{"compound": "Ag1 Li2 Sn1", "space_group": "No. 216", "method": "PBEsol+D3(BJ)", "volume of the unit cell [Å³]": 256.5, "number of atoms in the cell": 16, "volume per atom [Å³]": 16.03}
{"compound": "LiAg2Cl3", "space_group": "I4/mmm", "method": "PET-OMat-S+D3(BJ) (machine-learned potential)", "volume of the unit cell [Å³]": 237.1, "number of atoms in the cell": 12}
{"compound": "ordered In0.5Al0.5Au", "space_group": "No. 123", "method": "r2SCAN", "volume of the unit cell [Å³]": 74.23, "number of atoms in the cell": 4}
{"compound": "Fe8 Mo1 W1", "space_group": "No. 65", "method": "PET-OMat-S (machine-learned potential)", "volume of the unit cell [Å³]": 247.0, "number of formula units Z": 2, "volume per atom [Å³]": 12.35}
{"compound": "Mo1 Se6 Sn1 W1", "space_group": "No. 8", "method": "r2SCAN+D3(BJ)", "volume of the unit cell [Å³]": 404.3, "number of atoms in the cell": 18}
{"compound": "Co8 Si1 Sn3 Ti4", "space_group": "No. 166", "method": "SevenNet-l3i5 (machine-learned potential)", "volume of the unit cell (hexagonal axes) [Å³]": 654.9, "number of formula units Z": 3}
{"compound": "Ba6 Hf1 O8", "space_group": "No. 225", "method": "PBEsol", "volume of the unit cell [Å³]": 1210, "number of formula units Z": 4}
{"compound": "Pm2O2(CO3)", "space_group": "Cmcm", "method": "r2SCAN", "volume of the unit cell [Å³]": 424.6, "number of formula units Z": 4}